{"formula": "Ta3N2", "sg": "R-3c", "xc": "r2SCAN", "net moment per formula unit [μB]": 0.00}
{"formula": "Y4Cu4W7TeO32", "sg": "P1", "xc": "HSE06", "net moment per formula unit [μB]": 0.00}
{"formula": "MnPtGe", "sg": "F-43m", "xc": "r2SCAN", "net moment per formula unit [μB]": 3.68}
{"formula": "Zr6TcPb2", "sg": "P-62m", "xc": "r2SCAN", "net moment per formula unit [μB]": 0.00}
{"formula": "Co2TaSn", "sg": "Fm-3m", "xc": "PBEsol", "net moment per formula unit [μB]": 0.00}
{"formula": "ZrO(CO3)", "sg": "C2/m", "xc": "r²SCAN+rVV10", "net moment per formula unit [μB]": 0.00}
{"formula": "K5AlSe4", "sg": "P-42m", "xc": "HSE06", "net moment per formula unit [μB]": 0.00}
{"formula": "Co3Ge", "sg": "Fm-3m", "xc": "r2SCAN", "net moment per formula unit [μB]": 4.4}
{"formula": "AlTi2BiO6", "sg": "I4mm", "xc": "r2SCAN", "remark": "another spin order may be lower", "net moment per formula unit [μB]": 1.75}
{"formula": "VCrB2", "sg": "Amm2", "xc": "r2SCAN", "net moment per formula unit [μB]": 0.00}
{"formula": "NiPt5", "sg": "Cmmm", "xc": "r2SCAN", "net moment per formula unit [μB]": 0.00}
{"formula": "LaAlSn", "sg": "P3m1", "xc": "r2SCAN", "net moment per formula unit [μB]": 0.00}